DFT results

CaPt2AlSn (P4/nmm, tetragonal)
functional: DFT-LDA
density of states within about 0.2 eV of the Fermi level: 0.582 states/eV per atom

Ba3Pd2As4 (C2/m, monoclinic)
functional: r²SCAN+rVV10
reflectance (450 nm): 39 %
reflectance (550 nm): 41 %
reflectance (633 nm): 41 %
reflectance (650 nm): 41 %